{"compound": "cubic SrRuO3", "method": "DFT-PBEsol", "total magnetic moment [μB per formula unit]": 1.42}
{"compound": "Ni2Be", "space_group": "I4/mmm", "method": "DFT (r2SCAN)", "remark": "the magnetic order is undecided", "magnetic moment [μB per formula unit]": 0.00}
{"compound": "Lu2Ni2In", "space_group": "P4/mbm", "method": "DFT (r2SCAN)", "total magnetic moment [μB per formula unit]": 0.00}
{"compound": "Li2SnSiS4", "space_group": "Cm", "method": "r2SCAN+rVV10", "total magnetic moment [μB/formula unit]": 0.00}
{"compound": "HgRhF6", "space_group": "R-3", "method": "vdW-DF-cx", "remark": "other calculations of this phase find no net moment", "magnetic moment per formula unit [μB]": 0.97}
{"compound": "In31MoO32", "space_group": "P4mm", "method": "r2SCANh", "remark": "the magnetic order is undecided", "total magnetic moment per formula unit [μ_B]": 3.00}
{"compound": "BiIr2O6", "space_group": "P-31m", "method": "DFT (r2SCAN)", "magnetic moment [μB per formula unit]": 0.00}
{"compound": "Ti2WCr3", "space_group": "P4/mmm", "method": "DFT (r2SCAN)", "remark": "another spin order may be lower", "net magnetic moment [μB/formula unit]": 3.54}
{"compound": "Th2ZrNbSb2", "space_group": "Immm", "method": "DFT-PBEsol", "total magnetic moment [μB per formula unit]": 0.00}
{"compound": "Mg5CdS6", "space_group": "C2/m", "method": "DFT (r2SCAN)", "net moment per formula unit [μB]": 0.00}
{"compound": "CrNbN2", "space_group": "R-3m", "method": "DFT-PBE", "remark": "another spin order may be lower", "total magnetic moment [μB per formula unit]": 1.85}
{"compound": "Fe2Pt3", "space_group": "I4/mmm", "method": "BLYP", "remark": "another spin order may be lower", "total spin moment [μB/formula unit]": 6.95}
{"compound": "Ta2Nb2C3S2", "space_group": "R3m", "method": "r2SCAN+D4", "total magnetic moment [μB per formula unit]": 0.00}
{"compound": "LiCaNi2Ge2", "space_group": "Pmn2_1", "method": "DFT (r2SCAN)", "total spin moment per formula unit [μB]": 0.00}
{"compound": "NaScTe2", "space_group": "R-3m", "method": "DFT (r2SCAN)", "net magnetic moment [μB/formula unit]": 0.00}
{"compound": "LiSr3RuO6", "space_group": "R-3c", "method": "DFT (r2SCAN)", "net moment per formula unit [μB]": 0.00}
{"compound": "Sc5Rh", "space_group": "C2/m", "method": "DFT-PBEsol", "net moment per formula unit [μB]": 0.00}
{"compound": "K2Mn2Ta4O13", "space_group": "C2/m", "method": "PBE+U", "remark": "another spin order may be lower", "magnetic moment per formula unit [μB]": 10.00}
{"compound": "CaTh2As3", "space_group": "Immm", "method": "r2SCAN+rVV10", "total magnetic moment per formula unit [μ_B]": 0.00}
{"compound": "Cu2InSe3", "space_group": "Cc", "method": "r2SCAN+rVV10", "total spin moment [μB per formula unit]": 0.00}
{"compound": "CdCl2-type NiO2", "method": "DFT (r2SCAN)", "total magnetic moment per formula unit [μ_B]": 0.00}
{"compound": "BiAsSe3", "space_group": "R3m", "method": "rev-vdW-DF2", "total magnetic moment [μB/formula unit]": 0.00}
{"compound": "Zr7B8N3", "space_group": "R3m", "method": "DFT (r2SCAN)", "net magnetic moment [μB per formula unit]": 0.00}
{"compound": "CoSn(SO4)2", "space_group": "P-1", "method": "r2SCAN+U", "magnetic moment [μB/formula unit]": 0.00}